Simulation summary

At the WC level, the lead zirconium titanium oxide Pb3ZrTi2O9 (Pmm2, no. 25) shows a unit-cell volume (15 atoms) of 198.7 Å³ and a volume per atom of 13.25 Å³. At the DFT-HSE06 level, the hafnium zirconium zinc oxide Hf5ZrZn2O2 (Amm2, no. 38) shows a unit-cell volume of 329.0 Å³, a number of atoms in the cell of 20 and a volume per atom of 16.45 Å³. At the DFT-HSE06 level, the yttrium copper tin sulfide Y3CuSnS7 (P63, no. 173) shows a unit-cell volume of 510.2 Å³, a number of atoms in the cell of 24 and a volume per atom of 21.26 Å³. According to DFT-r2SCAN, CaCu2SiO4 (I-42m, no. 121) has a unit-cell volume (Z = 2) of 186.0 Å³. At the DFT-PBEsol level, CaC2-type LaC2 shows a unit-cell volume (6 atoms) of 98.82 Å³ and a volume per atom of 16.47 Å³. At the revPBE level, rock-salt NaF shows a unit-cell volume of 110.0 Å³ and a number of formula units Z of 4. According to DFT-PBEsol, the copper sulfide CuS (P42/mmc, no. 131) has a unit-cell volume (Z = 2) of 69.94 Å³. According to DFT-PBEsol, Zr2HfO6 (I4/mmm) has a unit-cell volume (18 atoms) of 193.9 Å³. At the DFT-HSE06 level, BaSrTe2O6 (R-3, no. 148) shows a unit-cell volume (hexagonal axes) of 587.4 Å³ and a number of formula units Z of 3. According to PBE+D3, the cesium copper indium iodide Cs2CuInI6 (Fm-3m, no. 225) has a unit-cell volume of 1618 Å³, a number of formula units Z of 4 and a volume per atom of 40.45 Å³. At the DFT-r2SCAN level, Ca3SiO5 (P4/ncc) shows a unit-cell volume of 475.9 Å³ and a number of atoms in the cell of 36. According to r²SCANh, the sodium zinc nitride NaZn4N3 (R-3m, no. 166) has a unit-cell volume (hexagonal axes, 24 atoms) of 288.2 Å³. According to r²SCAN+rVV10, chalcopyrite CdSiP2 has a unit-cell volume (16 atoms) of 336.2 Å³ and a volume per atom of 21.01 Å³. According to PET-OMAD-S (machine-learned potential), Pb3Si5C4Ge4 (Pm, no. 6) has a unit-cell volume (16 atoms) of 279.6 Å³. According to DFT-r2SCAN, the La-Ni-Al compound La3NiAl4 (Pmmn, no. 59) has a unit-cell volume of 391.2 Å³ and a number of formula units Z of 2. According to r²SCAN0, L12 ScAl3 (Pm-3m, no. 221) has a unit-cell volume of 67.84 Å³ and a number of atoms in the cell of 4. At the DFT-r2SCAN level, wurtzite ZnS (P63mc, no. 186) shows a unit-cell volume (4 atoms) of 77.91 Å³. According to HISS, Lu3As2Bi (P-3m1, no. 164) has a unit-cell volume of 150.9 Å³ and a number of atoms in the cell of 6. According to HISS, the barium calcium zinc arsenide BaCaZnAs2 (Cmc21, no. 36) has a unit-cell volume (Z = 4) of 534.4 Å³. At the DFT (LDA) level, marshite (CuI) shows a unit-cell volume (Z = 4) of 202.1 Å³ and a volume per atom of 25.26 Å³. According to DFT-PBE, Cu3Bi2 (P-3m1) has a unit-cell volume (5 atoms) of 104.6 Å³. At the BLYP level, ScPdAg4 (F-43m) shows a unit-cell volume of 476.8 Å³ and a number of atoms in the cell of 24. At the MACE-MPA-0 (machine-learned potential) level, HfZrGeSiO8 (I-4) shows a unit-cell volume of 250.0 Å³, a number of atoms in the cell of 24 and a volume per atom of 10.41 Å³. According to DFT-HSE06, the lanthanum tungsten molybdenum oxide La16WMo7O48 (Cm, no. 8) has a unit-cell volume (144 atoms) of 2326 Å³ and a volume per atom of 16.15 Å³. At the B3PW91 level, Al4BNAs4 (R3m, no. 160) shows a unit-cell volume (hexagonal axes) of 550.2 Å³ and a number of formula units Z of 3. At the DFT-PBEsol level, the Au-Al compound Au3Al2 (R-3m, no. 166) shows a unit-cell volume (hexagonal axes, Z = 3) of 249.2 Å³. According to DFT (LDA), cubic CdF2 has a unit-cell volume of 148.6 Å³ and a number of formula units Z of 4. According to r²SCAN+D3(BJ), HfTiSeTe3 (Pm, no. 6) has a unit-cell volume of 166.2 Å³ and a number of atoms in the cell of 6. At the MS-PBEl level, the indium aluminum sulfide InAlS3 (Pm-3m, no. 221) shows a unit-cell volume of 101.9 Å³, a number of formula units Z of 1 and a volume per atom of 20.38 Å³. At the MACE-MPA-0 (machine-learned potential) level, the Rh-Al compound RhAl3 (Pm-3m, no. 221) shows a unit-cell volume of 57.46 Å³ and a number of atoms in the cell of 4. At the rVV10 level, SnTeH2 (R-3m) shows a unit-cell volume (hexagonal axes, Z = 6) of 424.4 Å³. According to DFT-r2SCAN, NaSCN (Pnma, no. 62) has a unit-cell volume of 298.9 Å³ and a number of formula units Z of 4.